First-principles data

## AlLaSr2O5 in I4/mcm, no. 140
r²SCAN results
modulus of elasticity in shear: 54 GPa
E-modulus: 140 GPa

## Os2Si in Fm-3m, no. 225
r²SCAN results
modulus of elasticity in shear: 25 GPa
E-modulus: 74 GPa

## potassium tetrathiophosphate (K3PS4) in Pnma, no. 62
r2SCAN+rVV10 results
modulus of elasticity in shear: 11.8 GPa
E-modulus: 30.2 GPa

## CsNbB2O6 in Pmn21
r2SCAN+rVV10 results
modulus of elasticity in shear: 28 GPa
E-modulus: 73 GPa

## sodium lutetium sulfide (NaLuS2) in R-3m, no. 166
r²SCAN results
modulus of elasticity in shear: 36.6 GPa
E-modulus: 89 GPa

## TiCrN2 in R-3m, no. 166
GGA-PBE results
modulus of elasticity in shear: 175.4 GPa
E-modulus: 432 GPa

## Mo2TiC3 in P6_3/mmc, no. 194
r²SCAN results
modulus of elasticity in shear: 228.8 GPa
E-modulus: 558 GPa

## CrMgN2 in P6_3/mmc, no. 194
r²SCAN results
modulus of elasticity in shear: 196 GPa
E-modulus: 449 GPa